First-principles data

When a neutral vacant Zn site (Va_Zn) in cubic ordered Mg0.75Zn0.25O (P-43m) (32-atom cell) is calculated with PBEsol+D3(BJ), the theoretical widest band gap in the vicinity of the Fermi level is 2.695 eV and the theoretical electronic gap between occupied and empty levels is 0.000 eV.
We ran r2SCAN+rVV10 on monoclinic Co1 Cu1 Mn1 Te3 (P21/m) and found that its D(E_F) with spin-orbit interaction is 0.32 per eV per atom.
We ran r2SCAN+rVV10 on C10H10N8O6S (C2/c) and found that its hull distance is 171 meV atom⁻¹, its cohesive energy is 4.93 eV atom⁻¹ and its crystal density is 1.92 g/cm³.
We ran HSE03 on the (010) surface of Sc5HfN6 (C2/m) (14.2 Å film) and found that its theoretical bandgap is 0.00 eV.